Computed values

| compound | space group | method | result |
|---|---|---|---|
| Be2Si2PBi3 | C2 | DFT-PBEsol | unit cell volume (Z = 2) 379.7 Å³ |
| NbTaAl2 | Cmmm | DFT (LDA) | unit cell volume 127.9 Å³; number of formula units Z 2; volume per atom 15.99 Å³ |
| HfMg3O5 | Pc | DFT (r2SCAN) | unit cell volume 380.2 Å³; number of formula units Z 4 |
| Pt2Ge2TeS | P21 | DFT-PBEsol | unit cell volume 224.4 Å³; number of formula units Z 2 |
| Ag3TeSe3Cl | R3m | PET-OMAD-S (machine-learned potential) | unit cell volume (hexagonal axes) 648.5 Å³; number of atoms in the cell 24; volume per atom 27.02 Å³ |
| HgMg2SSe2 | Cmc21 | DFT (r2SCAN) | unit cell volume (24 atoms) 625.1 Å³ |
| Na4Zn2SnGe | Amm2 | DFT (r2SCAN) | unit cell volume (16 atoms) 395.4 Å³ |
| LiCoPO4 | Pna21 | r2SCAN+U | unit cell volume 334.3 Å³; number of atoms in the cell 28 |
| SrLi2SiS4 | I-42m | DFT (r2SCAN) | unit cell volume 327.7 Å³; number of atoms in the cell 16; volume per atom 20.48 Å³ |
| cubic GaP | - | DFT (r2SCAN) | unit cell volume (Z = 4) 164.5 Å³ |
| Cu2Gd3CsO6 | R-3m | r2SCAN+U+rVV10 | unit cell volume (hexagonal axes) 607.3 Å³; number of formula units Z 3; volume per atom 16.87 Å³ |
| Ag3Pt4W | I4/mmm | EAM (force field) | unit cell volume 252.1 Å³; number of formula units Z 2 |